When Ti<sub>2</sub>AlN MAX phase is calculated with r2SCAN+DMFT at 600 K with a fixed double counting, paramagnetic, the DMFT bandgap E<sub>g</sub> in the PM phase is 0.0 eV, the DMFT mass enhancement is 1.15, the γ<sub>DMFT</sub> per f.u. is 4.8 mJ/(mol K²), the largest equal-time local moment ⟨m_z²⟩^(1/2) from dynamical mean-field theory (DMFT) is 1.54 μ_B and the largest screened local moment along one axis from paramagnetic DMFT is 0.08 μ_B. Experimentally, it has a band gap of 0 eV (MAX phase, a metal, no gap) and a Sommerfeld coefficient of 5.92 mJ/(mol K²) (MAX phase, low-temperature heat capacity).